- GaBr3 (P21/c): rev-vdW-DF2 formation energy per atom -0.78 eV per atom; vs lab value: GaBr3 (phase not stated): formation enthalpy = -386.6 kJ/mol (298 K)
- orthorhombic perovskite InPrO<sub>3</sub>, substitutional Sn on the In site: HSE (remark: further charges may be stable; 4f levels left out) ε(+/0) − E<sub>v</sub> 4.19 eV, E<sub>c</sub> − ε(+/0) 0.01 eV
- RbMn(CN)3 (P21/c), Rb 3d core level, reference: rubidium, in space group 229: r²SCAN binding energy below the valence band edge 110.94 eV, XPS chemical shift -1.06 eV, initial-state CLS -2.60 eV, screening correction to the initial-state core-level shift 1.54 eV
- YCo2In (Pmma): r²SCAN logarithmic volume derivative of the magnetic moment 0.53, bulk modulus −V(∂P/∂V) 95.8 GPa
- Be<sub>3</sub>SeS<sub>2</sub> (Pmc2<sub>1</sub>, orthorhombic), H in an interstitial position: the study of a defect (r²SCAN, against HSE06's band edges) energy of formation of the defect with the Fermi energy at the gap centre, in the growth limit that favours it 2.12 eV
- Ge<sub>7</sub>S<sub>3</sub>Se<sub>4</sub> (R3m, rhombohedral): HSE computed band-gap energy 0.54 eV
- Ir6Al2B (Fm-3m), (111) surface, 4.5 Å film: GGA-PBEsol surface formation energy 2.58 J m-2
- monoclinic Nb<sub>2</sub>SrO<sub>6</sub>(0 0 1) surface, 2 O termination above Sr: r²SCAN perpendicular relaxation of the outermost oxygen atoms away from the slab's central plane 0.06 Å
- TaHfCa<sub>2</sub>N<sub>4</sub> (P2/m, monoclinic): r²SCAN interband ε<sub>2</sub> at 3 eV 4.4, interband ε<sub>2</sub> at 5 eV 3.0
- TaAlPb<sub>2</sub>O<sub>6</sub> (Fm-3m, cubic), -3% biaxial strain in (001), no Poisson relaxation: HSE average nearest-neighbor distance ⟨d<sub>NN</sub>⟩ 2.046 Å, minimum first-shell distance around O 1.853 Å, maximum first-shell bond length around oxygen 1.983 Å
- Yb(CH<sub>3</sub>ON)<sub>2</sub>(HCO<sub>2</sub>)<sub>3</sub> (C2, monoclinic): r²SCAN total magnetic moment per atom 0.04 Bohr magnetons per atom
- Ba3Ga2 (C2/c): r²SCAN interband ε<sub>2</sub> at 0.5 eV 32, interband ε<sub>2</sub> at 0.75 eV 27, interband ε<sub>2</sub> at 1 eV 28, interband ε<sub>2</sub> at 1.25 eV 28, interband ε<sub>2</sub> at 1.5 eV 21, interband ε<sub>2</sub> at 2 eV 13